- K<sub>3</sub>AsP<sub>2</sub> in C2/c, monoclinic: DFT (LDA) unit cell volume 722.3 Å³, number of formula units Z 4, volume per atom 30.10 Å³
- Hf<sub>2</sub>RuNi in P4/mmm, tetragonal: DFT-PBE unit cell volume 66.66 Å³, number of atoms in the cell 4
- Y2Pd2O5 in P42/m: DFT-PBEsol unit cell volume 219.6 Å³, number of formula units Z 2
- Mn<sub>2</sub>CoNi in P4/mmm, tetragonal: PET-OMat-S (machine-learned potential) unit cell volume 48.19 Å³, number of atoms in the cell 4